First-principles data

With RS-DDH, we obtain for ordered ZnS₀.₂₅Se₀.₇₅ (P3m1) ((0001)-plane biaxial strain: -1.5%, cell clamped out of plane) a theoretical smallest valence-to-conduction band gap at the same k-point of 2.732 eV.
With DFT (r2SCAN), we obtain for MoSn4C5 (P3m1) a D(E) averaged from about 0.2 eV below to about 0.2 eV above EF of 0.254 states/eV per atom.
Calculations on a substitutional Zr impurity at the Y site in Ga₂Y₄O₉ (P2₁/c) (lattice site 4e (0.27, 0.1, 0.8), growth environment where the defect forms most readily) with r2SCAN with HSE06 band edges (remark: further charges may be stable) yield a defect formation energy at the valence band maximum (q = +1) of -3.03 eV.
Calculations on a substitutional Pb impurity at the Bi site in MgBi₂Se₄ (R3̄m) (defect formation energy minimized over growth conditions) with r2SCAN+rVV10 with HSE06 band edges yield a defect formation energy at the valence band maximum (q = 0) of 0.58 eV and a defect formation energy at the valence band maximum (q = -1) of 0.59 eV.
Calculations on MnCo₃O₈ (P6₃mc) with r2SCAN+U shifted to the HSE06 gap yield a static refractive index n(0) of 2.88, an ε∞ of 8.28, an index of refraction at 589 nm of 3.24, a long-wavelength refractive-index anisotropy of 0.146, a birefringence Δn at 589 nm of 0.184 and a direct absorption onset at α = 1 μm⁻¹ of 2.51 eV.
Calculations on rock-salt magnesium selenide ((001) biaxial strain, ε = -3%) with GLLB-SC yield a theoretical band gap of 3.70 eV. In experiments on unstrained MgSe (zincblende, F-43m), the band gap is 4.0 eV.
With r2SCAN+rVV10, we obtain for Sc₁₅N₁₇ (P4/nmm) an average volume per atom of 11.7 Å³/atom.
With DFT (r2SCAN), we obtain for a random alloy of Pd₄S₀.₂₅Se₀.₇₅ (P4̄2₁c) a ΔH_mix of 1.8 meV/atom, a solid-solution interaction parameter W of 0.048 eV per shared site, a ρ of 10.5 g/cm^3 and a unit-cell volume increase over the Vegard value of 0.0 %.
With DFT (r2SCAN), we obtain for TcMnO₃ (R3c) a total magnetic moment per atom of 0.00 μB per atom.
With DFT (r2SCAN), we obtain for beta-OsP4 (P-1) (at 300 K) a median heat-carrier MFP of 210 nm, a median group velocity of heat-carrying phonons of 4.0 km s⁻¹ and a κ-weighted median phonon relaxation time of 47 ps.
Calculations on a Zn₄Y₈Ba₅O₂₁(332) slab (I4/m) with r2SCAN+rVV10 yield a γ_surf of 1.43 J m⁻².
With DFT (r2SCAN), we obtain for clinohedrite (CaZnSiO₄·H₂O) a Pugh's ductility index (B/G) of 2.08, a vl of 6.88 km s⁻¹, a transverse wave speed cT of 3.72 km s⁻¹, an average acoustic velocity of 4.15 km s⁻¹, a Debye temperature of 562 K and a κL,min of 1.6 W/mK.
With r2SCAN+rVV10, we obtain for CrTeS₄ (P2/m) an average volume per atom of 21.1 Å³/atom.
With DFT (r2SCAN), we obtain for Y3C2Sb (P63/mmc) a magnetization of 0.039 T and a spin polarization at EF of -71 %.
Calculations on Mg6ZnGa5 (Cmmm) with DFT (r2SCAN) yield a ρ × λ (worst axis) of 9.08 ×10⁻¹⁶ Ω m².
With DFT (r2SCAN), we obtain for Hf₂P₂O₁₂S (Cc) an elastic shear modulus of 35.4 GPa, a Young's modulus of 92.3 GPa, a transverse contraction ratio of 0.30, a ρ of 4.15 g/cm^3, a bulk modulus of 62.8 GPa and a universal elastic anisotropy (AU) of 2.4.
With r2SCAN+rVV10, we obtain for HfSTe (P2₁/m) a minimum nearest-neighbour distance for Hf of 2.525 angstrom.
Calculations on L12 Ir₃Hf with DFT (LDA) yield a D(E) averaged from about 0.2 eV below to about 0.2 eV above EF of 0.674 states/eV per atom, a Fermi-surface average of vF of 5.220 10⁵ m/s, a GH of 176.5 GPa, a Young's modulus E in the Hill approximation of 448.1 GPa, an elastic modulus C11 of 475.7 GPa and an elastic modulus C12 of 247.8 GPa.
With r2SCAN with spin–orbit coupling, we obtain for electrons in LiB₆C (Amm2) a Seebeck coefficient at 600 K and a carrier concentration of 1e+18 cm⁻³ of -445 uV/K, a Seebeck coefficient at 600 K and a carrier concentration of 1e+19 cm⁻³ of -252 uV/K and a Seebeck coefficient at 600 K and a carrier concentration of 1e+20 cm⁻³ of -92 uV/K.
With DFT (r2SCAN), we obtain for ZnCo₂MnN (P4/mmm) a dip position in the reflection spectrum of 450 nm and a reflectance at the dip of 39 %.
Calculations on SrNi2In2 (I4/mmm) with DFT (r2SCAN) yield an ab-plane electron-phonon resistivity at room temperature of 11.65 μΩ·cm, a phonon-limited resistivity along the c axis at room temperature of 13.09 μΩ·cm, a λe-ph of 0.280 and an electronic MFP λe (T = 300 K) of 10.08 nm.
Calculations on CdGa2I2Br2 (C2/m) with r2SCAN+rVV10 shifted to the HSE06 gap yield an index of refraction at 589 nm for light polarized 55° from the c-axis of 2.51, a principal refractive index at 589 nm (25° from a) of 2.59 and a nb(589 nm) of 2.61.
Calculations on Al₁₂PdY₄ (Im3̄m) with DFT (r2SCAN) (remark: metallic, and in good metals electrons carry most of the heat) yield a Pugh's ductility index (B/G) of 1.31, a vl of 6.59 km s⁻¹, a transverse wave speed cT of 4.06 km s⁻¹, an average acoustic velocity of 4.48 km s⁻¹, a Debye temperature of 501 K and a κL,min of 1.2 W/mK.
Calculations on an AlGaGeO₅(015) slab (Pnma) with DFT (r2SCAN) yield a surface IP of 7.31 eV.